Compound; Space group; Theory; Remark; Total magnetic moment per atom [μB/atom]
Mn₂NaAsSe; P3m1; r2SCAN; -; 0.00
Cs₂VO₆As; P2₁/m; r2SCAN; -; 0.00
RaLiSF; P4/nmm; r2SCAN; -; 0.00
ScTeI; Pmmn; rev-vdW-DF2; -; 0.00
sodium yttrium chloride (NaYCl₄); P2/c; r2SCAN0; -; 0.00
Al₄Si₇P₅; P4̄m2; r2SCAN; -; 0.00
cesium antimonide (Cs₂Sb₃); Fmmm; HSEsol; -; 0.00
TiOF; P4/mmm; r2SCAN; the magnetic order is undecided; 0.00
lithium cobalt fluoride (LiCo₂F₈); P1̄; r2SCAN+U; -; 0.00
cesium copper oxide (Cs₂CuO₃); C2/m; r2SCAN; -; 0.00
TaLaON₂; Pmc2₁; r2SCAN; -; 0.00
barium rhodium cadmium fluoride (BaRhCd₂F); I4/mmm; r2SCAN; the magnetic order is undecided; 0.00
K2NiF4-type ZnRb₂F₄; I4/mmm; r2SCAN; -; 0.00
Er-Cd-In compound ErCd₂In; Cmcm; r2SCAN; 4f moments left out; 0.00
Rb₂TeO₄; I4/mmm; r2SCAN+rVV10; -; 0.00
Na₂CsAsS₄; I4̄2m; r2SCAN+rVV10; -; 0.00
rhombohedral Sb2Se3; R-3m; r2SCAN+D4; -; 0.00
BaMg2F6; Fm-3m; r2SCAN; -; 0.00
pyrite-type RuSe₂; -; r2SCAN+rVV10; -; 0.00
lanthanum magnesium nickel boride (LaMg₂Ni₇B₂); R3̄m; r2SCAN; -; 0.00
HgBiO₂Cl; P4/nmm; optB86b-vdW; -; 0.00
Hg2Sb4O5Br4; C2; r2SCAN; -; 0.00
rubidium iron fluoride (RbFe₂F₇); P6̄2m; r2SCAN+U; -; 0.00
Cs3NiO2(O2)2; P-1; r2SCAN+U; the magnetic order is undecided; 0.05
hexagonal delafossite FeAgO₂; -; r2SCAN; -; 0.00
calcium iridium hydride (Ca₂IrH₆); Fm3̄m; PBEsol; -; 0.00
MoYIBr₅; F222; r2SCAN+rVV10; -; 0.00
BiPbO₂Br; P4/mmm; r2SCAN+rVV10; -; 0.00
Ir₅Sc₂SiB₂; P4/mbm; r2SCAN; -; 0.00
Fe-Ir compound Fe₇Ir; Im3̄m; r2SCAN; -; 2.50
cesium sodium silver telluride (CsNaAg₂Te₂); P6̄m2; r2SCAN+rVV10; -; 0.00
CaLi₃SiN₃; C2/m; r2SCAN; -; 0.00